Simulation summary

At the MACE-MPA-0 (machine-learned potential) level, fluorite-type SnO2 (space group Fm-3m, cubic) shows an E_form of -1.61 eV atom⁻¹. In experiments on SnO2 (tetragonal, P42/mnm), the formation enthalpy is -580.7 kJ/mol (298 K).